ε-FeSi; PBEsol; cell volume V (Z = 4) 85.57 Å³
Li2CdSnS4 [I-4, No. 82]; r2SCAN; cell volume V 366.2 Å³; number of formula units Z 2
Zr3IrGa5 [P-62m, No. 189]; LDA; cell volume V 149.5 Å³; number of atoms in the cell 9
Ac2MgSb4 [P-4m2, No. 115]; r2SCAN+rVV10; cell volume V (Z = 1) 229.2 Å³; volume per atom 32.75 Å³
ZrPtS2Te2 [P3m1, No. 156]; rev-vdW-DF2; cell volume V 153.5 Å³; number of formula units Z 1
RbTmO2 [R-3m]; OFR2; cell volume V (hexagonal axes, Z = 3) 196.2 Å³
GaAlSb2 [Ima2, No. 46]; PET-OMat-S (machine-learned potential); cell volume V (32 atoms) 964.5 Å³
Sc2InGaSe6 [R3]; r2SCAN; cell volume V (hexagonal axes) 725.6 Å³; number of atoms in the cell 30
AgFeGa4Se8 [C2, No. 5]; PET-OMat-S (machine-learned potential); cell volume V (Z = 2) 709.1 Å³; volume per atom 25.33 Å³
Li2SnSe3 [Cc, No. 9]; optB86b-vdW; cell volume V 613.9 Å³; number of formula units Z 4
ZnSO4 [P2_12_12_1, No. 19]; HSE06; cell volume V 291.1 Å³; number of formula units Z 4; volume per atom 12.13 Å³
Lu12AlZr10O38(PO4) [Cm, No. 8]; r2SCAN; cell volume V (132 atoms) 2010 Å³